Computed values

Within r2SCAN meta-GGA, ordered FeSi₀.₂₅Ge₀.₇₅ [Cm] (no spin) (remark: doubtful: it includes the strain energy of another functional's geometry) is found to have an energy relative to the ferromagnetic start of 362.0 meV per Fe atom.